Calculated properties

With DFT (r2SCAN), we obtain for Ti₆CuGa₅ in #65 a plasma frequency of 3.55 eV, a root-mean-square Fermi velocity of 3.47 ×10⁵ m/s, a bulk resistivity × electron mean free path of 14.5 ×10⁻¹⁶ Ω m², a lowest plasma frequency ωp of 2.92 eV, a Drude plasma energy (maximum over directions) of 4.00 eV and a ρλ product along the best axis of 11.8 ×10⁻¹⁶ Ω m².

With DFT (r2SCAN), we obtain for YRh₄In₃ in #123 a plasma frequency of 3.33 eV, a root-mean-square Fermi velocity of 5.71 ×10⁵ m/s, a bulk resistivity × electron mean free path of 26.9 ×10⁻¹⁶ Ω m², a lowest plasma frequency ωp of 3.30 eV, a Drude plasma energy (maximum over directions) of 3.39 eV and a ρλ product along the best axis of 22.2 ×10⁻¹⁶ Ω m².

Calculations on SrMg₅Ge₂ in #71 with DFT (r2SCAN) yield a plasma frequency of 2.53 eV, a root-mean-square Fermi velocity of 4.39 ×10⁵ m/s, a bulk resistivity × electron mean free path of 36.6 ×10⁻¹⁶ Ω m², a lowest plasma frequency ωp of 2.14 eV, a Drude plasma energy (maximum over directions) of 2.73 eV and a ρλ product along the best axis of 30.4 ×10⁻¹⁶ Ω m².

Calculations on CrMn2B4 in Immm with DFT (r2SCAN) yield a plasma frequency of 3.92 eV, a root-mean-square Fermi velocity of 3.58 ×10⁵ m/s, a bulk resistivity × electron mean free path of 12.5 ×10⁻¹⁶ Ω m², a lowest plasma frequency ωp of 3.38 eV, a Drude plasma energy (maximum over directions) of 4.26 eV and a ρλ product along the best axis of 11.3 ×10⁻¹⁶ Ω m².